First-principles data

compound & space group & system & theory & remark & result \\
\hline
diamond cubic Si & Fd-3m & C on Si's site next to C on Si's site & HSE06 & shallow levels aren't counted & upper limit of the stable charge-state range 0 e; most negative thermodynamically stable charge state -2 e \\
diamond (C) & - & ($\mathrm{Si_{C}}$–$\mathrm{Si_{C}}$) defect complex & HSE06 & shallow levels aren't counted & upper limit of the stable charge-state range 1 e; most negative thermodynamically stable charge state -2 e \\
α-Al$_2$O$_3$ & - & ($\mathrm{Ga_{Al}}$–$\mathrm{Cu_{i}}$) defect complex & HSE06 & shallow levels aren't counted & upper limit of the stable charge-state range 3 e \\
cuprite (Cu$_2$O) & - & ($\mathrm{Zn_{Cu}}$–$\mathrm{H_{i}}$) defect complex & HSE06 & shallow levels aren't counted & upper limit of the stable charge-state range 2 e; most negative thermodynamically stable charge state -1 e \\